Calculated properties

Q: What does DFT-r2SCAN give for SrPdSbO6 (P312)?
A: The n(Pd 4d) per atom summed over filled states is 7.7, the DOS-weighted average of E − E$_{F}$ over occupied Pd 4d states is -4.06 eV, the n(Sb 5s) per atom summed over filled states is 0.7, the DOS-weighted average of E − E$_{F}$ over occupied Sb 5s states is -7.50 eV, the n(Sb 5p) per atom summed over filled states is 1.0 and the DOS-weighted average of E − E$_{F}$ over occupied Sb 5p states is -4.35 eV.

Task: estimate the DFT-r2SCAN result for gadolinium zirconate (P2$_{1}$/c, no. 14).
Answer: distance to the convex hull 98 meV/atom, E$_{coh}$ 7.24 eV atom⁻¹ and crystallographic density D$_{x}$ 6.69 g/cm^3

Q: What does r2SCAN with spin–orbit coupling give for negative charge carriers (e⁻) in dicopper oxide (Imma, no. 74) (remark: The undoped crystal's own electrons and holes change the coefficient by 10 μV/K or more up to 10¹⁸ per cm³ at 300 K, up to 10¹⁹ at 600 K and up to 10¹⁹ at 900 K, and the second set's often at heavier doping and lower temperature too. Those values hang on the overlap, and on giving electrons and holes the same relaxation time. r2SCAN can close a real gap. HSE06 gives these bands a gap of 0.80 eV)?
A: The Seebeck coefficient at 300 K and a carrier concentration of 1e+18 cm⁻³ is -61 uV/K, the Seebeck coefficient at 300 K and a carrier concentration of 1e+19 cm⁻³ is -56 uV/K and the Seebeck coefficient at 300 K and a carrier concentration of 1e+20 cm⁻³ is -21 uV/K.

Task: estimate the DFT-r2SCAN result for Co2Al2Si (P-3m1).
Answer: critical temperature for superconductivity with Coulomb parameter μ* = 0.10 0.00 K and critical temperature for superconductivity with Coulomb parameter μ* = 0.16 0.00 K

Q: What does DFT-r2SCAN give for PuCdPb$_{2}$O$_{6}$ (C2/m, no. 12)?
A: The Pu spin moment magnitude (with SOC) is 1.69 μB.

Task: estimate the DFT-PBEsol result for AgCd$_{5}$ (P$\bar{6}$m2, no. 187) (in the unit cell of Au$_{5}$Ag).
Answer: 300 K lattice-scattering resistivity in the basal plane 4.224 μΩ-cm, c-axis electron-phonon resistivity at 300 K 3.865 μΩ-cm, EPC constant λ 0.196 and electronic MFP λ$_{e}$ (T = 300 K) 30.72 nm

Task: estimate the r2SCAN+U result for CoZnMg$_{6}$O$_{8}$ (P4/mmm, no. 123).
Answer: heat of formation -2.64 eV atom⁻¹

Task: estimate the DFT-HSE06 result for the (001) surface of Cu(SCN)2 (P-1) (ending in S over C, from the bulk band edges).
Answer: VBM depth below vacuum 6.95 eV

Q: What does DFT-r2SCAN give for Ga$_{3}$Gd$_{5}$ (P4/ncc, no. 130)?
A: The Ga–Ga nearest-neighbor distance is 2.56 Å and the nearest-neighbour Gd–Ga distance is 3.06 Å.

Q: What does r2SCAN+rVV10 with HSE06 band edges give for the Cu$_{2}$SiSe$_{3}$(010)/BaNb$_{2}$O$_{6}$(010) interface?
A: The E$_{v}$(film) - E$_{v}$(substrate) is 3.61 eV and the E$_{c}$(film) - E$_{c}$(substrate) is 0.686 eV.

Q: What does DFT-PBEsol give for a (11$\bar{2}$0) thin film of IrKS$_{2}$ (thickness: approx. 11 Å, indexing: ordered cell, substitution: Rb for outermost K)?
A: The VBM depth below vacuum is 3.04 eV.

Q: What does r2SCAN shifted to the HSE06 gap with spin–orbit coupling give for BaSr2PbBr8 (Pmmm)?
A: The long-wavelength limit of the optical refractive index n$_{∞}$ is 1.94, the optical dielectric constant is 3.76, the 589 nm refractive index is 2.01, the zero-frequency electronic birefringence Δn(0) is 0.009, the Δn(589 nm) is 0.011 and the Abbe's number is 18.